| Compound | Symmetry | System | Theory | Remark | Result |
|---|---|---|---|---|---|
| C₈H₇ClO | P2₁2₁2₁ | - | r2SCAN+rVV10 shifted to the HSE06 gap | - | na(589 nm) 1.64; index of refraction along b at a wavelength of 589 nm 1.78; refractive index n in the crystallographic c direction at λ = 589 nm 2.01 |
| Y₆RuSb₂ | P6̄2m | neutral yttrium-site vacancy (12-fold site), 27-site supercell, all Δμ = 0 relative to the elemental phases | r²SCAN | - | ΔEf 2.03 eV |
| K₃Cd₂SbO₆ | C2/m | potassium antisite on the cadmium site | DD-RSH-CAM | further charges may be stable | trap level Et − Ev (0/-1) 1.67 eV; trap depth Ec − Et (0/-1) 3.24 eV |
| ScGa2AlO6 | C2/c | - | r²SCAN | - | unsigned quadrupole coupling constant (QCC) of Ga 17.3 MHz; highest-frequency Ga NQR line 8.80 MHz; EFG Vzz (Al) -2.05 ×10²¹ V/m²; Al quadrupolar asymmetry parameter ηQ 0.35; unsigned quadrupole coupling constant (QCC) of Al 7.25 MHz; highest-frequency Al NQR line 2.13 MHz |